{"compound": "monoclinic In5GaSe6", "space_group": "Cm", "method": "PET-MAD-S 1.6+D3(BJ) (machine-learned potential)", "unit cell volume [Å³]": 683.2, "number of formula units Z": 2}